Simulation summary

With DFT-PBEsol, we obtain for LiCu₂O₃ in Pmmn a phonon-limited resistivity at 300 K along the best direction of 6.98 μΩ cm, a ratio of the highest to the lowest resistivity by direction of 32.96, a phonon-limited resistivity at 77 K by Ziman's formula of 1.89 μΩ cm, a rise of the phonon-limited resistivity with temperature at 300 K of 0.436 % per K, a Drude lifetime of the electrons at 300 K of 21.7 fs and a plasma energy in PBEsol of 3.41 eV.
Calculations on ordered YGa₀.₅Al₂.₅ in Amm2 with DFT-PBEsol yield a phonon-limited resistivity at 300 K along the best direction of 11.94 μΩ cm, a ratio of the highest to the lowest resistivity by direction of 2.47, a phonon-limited resistivity at 77 K by Ziman's formula of 2.42 μΩ cm, a rise of the phonon-limited resistivity with temperature at 300 K of 0.381 % per K, a Drude lifetime of the electrons at 300 K of 14.4 fs and a plasma energy in PBEsol of 4.23 eV.